According to DFT (PBEsol), HfPd2Mg (P63/mmc) has a bulk elastic modulus of 137 GPa.
According to DFT (r2SCAN), ErIrB4 (Pbam) has a bulk elastic modulus of 242 GPa.
At the DFT (r2SCAN) level, orthorhombic PtCaGe2 (No. 71) shows a bulk elastic modulus of 100 GPa.
At the DFT (r2SCAN) level, hexagonal Hf3Li2N4 (No. 194) shows a bulk elastic modulus of 190 GPa.
According to r2SCAN+U, trigonal KFeSe2O6 (No. 164) has a bulk elastic modulus of 49 GPa.
According to PET-OMat-S (machine-learned potential), trigonal Sr2BaO3 (No. 164) has a bulk elastic modulus of 76 GPa.
According to r2SCAN+rVV10, Cs2TlPbF6 (Fm-3m) has a bulk elastic modulus of 50 GPa.
At the DFT (r2SCAN) level, orthorhombic ZnMg4Sr (No. 51) shows a bulk elastic modulus of 34 GPa.